Calculated properties

PBEsol+DMFT predicts that Sc2Ti2Sn2N (001) [No. 139] (7.4-Å-thick slab) has a Sommerfeld constant of 12.789 mJ/(mol K²).
PBEsol+DMFT gives beta-Ti3Au [Pm-3n] a Sommerfeld constant of 10.640 mJ/(mol K²).
r2SCAN+rVV10 predicts that amorphous hafnium titanium tantalum oxide (Ti/(Hf+Ti+Ta) = 0.25, Ta/(Hf+Ti+Ta) = 0.08) (remark: a learned potential made the glass) has a lattice vibrational entropy at room temperature of 2.35 k_B per atom and an energy of zero-point motion of 70.0 meV atom⁻¹.
r²SCAN gives Cr2Pd9Bi [No. 123] a convex hull distance ΔE_hull of 10 meV atom⁻¹, an E_coh of 4.02 eV atom⁻¹, a Fermi-level density of states of 0.99 per eV per atom, a bare linear specific-heat coefficient γ_b of 28.0 mJ/(mol K²), a density of 11.3 g cm⁻³ and a formation energy per atom including spin-orbit coupling of -0.158 eV atom⁻¹.
PBEsol+DMFT predicts that RhCo2Ni8 [No. 12] ((010) plane strained biaxially by -2.4%) has a Sommerfeld constant of 178.8 mJ/(mol K²).
r2SCAN+rVV10 predicts that Tl2Zn2PuTe4 [No. 12] has a convex hull distance ΔE_hull of 75 meV atom⁻¹, an E_coh of 3.05 eV atom⁻¹, a Fermi-level density of states of 0.39 per eV per atom, a bare linear specific-heat coefficient γ_b of 8.19 mJ/(mol K²), a density of 7.71 g cm⁻³ and a formation energy per atom including spin-orbit coupling of -0.577 eV atom⁻¹.
r²SCAN gives CrCo2Pd9 [No. 123] a convex hull distance ΔE_hull of 33 meV atom⁻¹, an E_coh of 4.19 eV atom⁻¹, a Fermi-level density of states of 1.20 per eV per atom, a bare linear specific-heat coefficient γ_b of 33.8 mJ/(mol K²) and a density of 10.82 g cm⁻³.
r²SCAN predicts that NiFe(PO4)2 [No. 146] has a convex hull distance ΔE_hull of 70 meV atom⁻¹, an E_coh of 5.13 eV atom⁻¹, a Fermi-level density of states of 0.15 per eV per atom, a bare linear specific-heat coefficient γ_b of 4.3 mJ/(mol K²) and a density of 3.65 g cm⁻³.
r2SCAN+U predicts that NiAuF6 [No. 148] has a vibrational entropy S_vib at T = 50 K of 16.0 J/(mol K), a vibrational entropy S_vib at T = 100 K of 55.2 J/(mol K), a vibrational entropy S_vib at T = 200 K of 133.6 J/(mol K), a vibrational entropy S_vib at T = 298 K of 196.0 J/(mol K), a vibrational entropy S_vib at T = 600 K of 322.4 J/(mol K) and a vibrational entropy S_vib at T = 1000 K of 421.6 J/(mol K).
r²SCAN predicts that La2YCoIn [P4/mmm] has a convex hull distance ΔE_hull of 81 meV atom⁻¹, an E_coh of 4.10 eV atom⁻¹, a Fermi-level density of states of 0.87 per eV per atom, a bare linear specific-heat coefficient γ_b of 10.30 mJ/(mol K²) and a density of 6.24 g cm⁻³.
PBEsol+DMFT at 600 K with a fixed double counting predicts that MgNi2P4 [No. 70] has a share of the density of states projected onto magnetic ions at the poorer gap edge in dynamical mean-field theory (0 if there is no gap or a wide band sets it) of 0.00 % and an electronic heat capacity coefficient by DMFT of 9.66 mJ/(mol K²).
r²SCAN predicts that Ta2RhAu [No. 139] has a convex hull distance ΔE_hull of 66 meV atom⁻¹, an E_coh of 6.47 eV atom⁻¹, a Fermi-level density of states of 0.60 per eV per atom, a bare linear specific-heat coefficient γ_b of 5.64 mJ/(mol K²), a density of 16.88 g cm⁻³ and a formation energy per atom including spin-orbit coupling of -0.308 eV atom⁻¹.
PBEsol gives InB4N5 [No. 44] a frequency of the lowest Γ-point optical mode (negative values denote imaginary frequencies) of 158.6 cm-1, a mean high-frequency relative permittivity of 5.674, a mean linear expansion coefficient α at room temperature of 2.940 ppm/K, a mean Gruneisen parameter ⟨γ⟩ (300 K) of 1.008, a heat capacity at room temperature under constant pressure of 117.0 J/(mol K) and an entropy S at T = 298.15 K of 75.25 J/(mol K).
r²SCAN predicts that L12 trinickel silicide (Ni3Si) has a molar heat capacity at constant volume at 50 K of 12.4 J/(mol K), a molar heat capacity at constant volume at 100 K of 44.4 J/(mol K), a molar heat capacity at constant volume at 200 K of 78.4 J/(mol K), a molar heat capacity at constant volume at 298 K of 89.2 J/(mol K), a molar heat capacity at constant volume at 600 K of 96.8 J/(mol K) and a molar heat capacity at constant volume at 1000 K of 98.8 J/(mol K).
In experiments on CsClO4 (Pnma), the standard entropy is 175.1 J/(mol K) (298 K). a learned potential, harmonic, on a structure that the potential relaxed and DFT didn't predicts that cesium perchlorate (CsClO4) [No. 216] has an ω_upper/ω_lower of the lowest phonon gap (MLIP, 1 if none) of 4.31, a zero-point vibrational energy (ZPVE) from a machine-learning interatomic potential of 81.0 meV atom⁻¹ and a vibrational entropy at 298 K from a machine-learning potential of 172.2 J/(mol K).
r²SCAN gives amorphous Fe-Co-B (15 at.% Co and 10 at.% B, balance Fe) (remark: a learned potential made the glass; some cells are partly ordered) a lattice vibrational entropy at room temperature of 3.28 k_B per atom and an energy of zero-point motion of 42.3 meV atom⁻¹.
r²SCAN predicts that Sc3NiAl3Sn2 [No. 189] has a convex hull distance ΔE_hull of 35 meV atom⁻¹, an E_coh of 4.40 eV atom⁻¹, a Fermi-level density of states of 0.59 per eV per atom, a bare linear specific-heat coefficient γ_b of 12.51 mJ/(mol K²), a density of 4.96 g cm⁻³ and a formation energy per atom including spin-orbit coupling of -0.618 eV atom⁻¹.
r²SCAN gives Ba2Ca6Rh [Fm-3m] a convex hull distance ΔE_hull of 11 meV atom⁻¹, an E_coh of 2.58 eV atom⁻¹, a Fermi-level density of states of 1.05 per eV per atom, a bare linear specific-heat coefficient γ_b of 22.23 mJ/(mol K²) and a density of 2.64 g cm⁻³.
r²SCAN predicts that GaAl3P4 [No. 215] has a molar heat capacity at constant volume at 50 K of 24.0 J/(mol K), a molar heat capacity at constant volume at 100 K of 70.4 J/(mol K), a molar heat capacity at constant volume at 200 K of 136.8 J/(mol K), a molar heat capacity at constant volume at 298 K of 165.6 J/(mol K), a molar heat capacity at constant volume at 600 K of 190.4 J/(mol K) and a molar heat capacity at constant volume at 1000 K of 196.0 J/(mol K).
r²SCAN predicts that La5Bi2O12 [No. 12] has a convex hull distance ΔE_hull of 83 meV atom⁻¹, an E_coh of 5.86 eV atom⁻¹, a Fermi-level density of states of 0.12 per eV per atom, a bare linear specific-heat coefficient γ_b of 5.5 mJ/(mol K²), a density of 6.84 g cm⁻³ and a formation energy per atom including spin-orbit coupling of -2.745 eV atom⁻¹.
Experimentally, NiTe (P63/mmc) has a cohesive energy of 660 kJ/mol, or 3.42 eV per atom (heats of formation), a density of 8.47 g/cm³ (imgreite, calculated from X-ray cell) and a formation enthalpy of -8.52 kcal/mol (NiAs type, 298 K). r²SCAN predicts that NiAs-type nickel(II) telluride (NiTe) has a convex hull distance ΔE_hull of 46 meV atom⁻¹, an E_coh of 3.61 eV atom⁻¹, a Fermi-level density of states of 0.62 per eV per atom, a bare linear specific-heat coefficient γ_b of 2.94 mJ/(mol K²), a density of 8.36 g cm⁻³ and a formation energy per atom including spin-orbit coupling of -0.142 eV atom⁻¹.
r²SCAN predicts that YNiP [No. 194] has a molar heat capacity at constant volume at 50 K of 14.7 J/(mol K), a molar heat capacity at constant volume at 100 K of 40.2 J/(mol K), a molar heat capacity at constant volume at 200 K of 61.5 J/(mol K), a molar heat capacity at constant volume at 298 K of 68.1 J/(mol K), a molar heat capacity at constant volume at 600 K of 73.2 J/(mol K) and a molar heat capacity at constant volume at 1000 K of 74.1 J/(mol K).
r2SCAN+U+rVV10 predicts that manganese(II) hexafluoroarsenate (Mn(AsF6)2) [No. 2] has a vibrational entropy S_vib at T = 50 K of 40 J/(mol K), a vibrational entropy S_vib at T = 100 K of 106 J/(mol K), a vibrational entropy S_vib at T = 200 K of 232 J/(mol K), a vibrational entropy S_vib at T = 298 K of 338 J/(mol K), a vibrational entropy S_vib at T = 600 K of 564 J/(mol K) and a vibrational entropy S_vib at T = 1000 K of 746 J/(mol K).
r2SCAN+rVV10 predicts that amorphous AlZrON (38.5 at.% Al, 2.5 at.% Zr, 52 at.% O and 7.1 at.% N) (remark: a learned potential made the glass) has a lattice vibrational entropy at room temperature of 1.59 k_B per atom and an energy of zero-point motion of 90.1 meV atom⁻¹.
r²SCAN gives La2MgRu2 [C2/c] a convex hull distance ΔE_hull of 27 meV atom⁻¹, an E_coh of 4.65 eV atom⁻¹, a Fermi-level density of states of 0.25 per eV per atom, a bare linear specific-heat coefficient γ_b of 2.95 mJ/(mol K²) and a density of 7.18 g cm⁻³.
r²SCAN predicts that CeHf3N4 [No. 166] has a convex hull distance ΔE_hull of 2 meV atom⁻¹, an E_coh of 7.17 eV atom⁻¹, a Fermi-level density of states of 0.39 per eV per atom, a bare linear specific-heat coefficient γ_b of 7.28 mJ/(mol K²), a density of 12.12 g cm⁻³ and a formation energy per atom including spin-orbit coupling of -1.890 eV atom⁻¹.
PBEsol+DMFT predicts that Ni5Cu [P4/mmm] has a Sommerfeld constant of 109.86 mJ/(mol K²).
r2SCAN+rVV10 gives C4H12N2S2Zn [No. 15] a vibrational entropy S_vib at T = 50 K of 38 J/(mol K), a vibrational entropy S_vib at T = 100 K of 88 J/(mol K), a vibrational entropy S_vib at T = 200 K of 172 J/(mol K), a vibrational entropy S_vib at T = 298 K of 242 J/(mol K), a vibrational entropy S_vib at T = 600 K of 416 J/(mol K) and a vibrational entropy S_vib at T = 1000 K of 596 J/(mol K).
PBEsol+DMFT predicts that PdNi2Tl [P4/mmm] has a Sommerfeld constant of 34.712 mJ/(mol K²).
r2SCAN+U predicts that CrGeSbO6 [P42nm] has a molar heat capacity at constant volume at 50 K of 9.9 J/(mol K), a molar heat capacity at constant volume at 100 K of 45.9 J/(mol K), a molar heat capacity at constant volume at 200 K of 114.3 J/(mol K), a molar heat capacity at constant volume at 298 K of 155.7 J/(mol K), a molar heat capacity at constant volume at 600 K of 202.5 J/(mol K) and a molar heat capacity at constant volume at 1000 K of 216.0 J/(mol K).
r²SCAN predicts that Ca2Cu2Ge [No. 15] has a convex hull distance ΔE_hull of 78 meV atom⁻¹, an E_coh of 3.53 eV atom⁻¹, a Fermi-level density of states of 0.24 per eV per atom, a bare linear specific-heat coefficient γ_b of 2.80 mJ/(mol K²) and a density of 4.68 g cm⁻³.
r2SCAN, harmonic, at constant volume predicts that Ag2CdSiTe4 [No. 82] has a harmonic phonon specific heat C_ph at 298 K using the r2SCAN functional of 191.2 J/(mol K).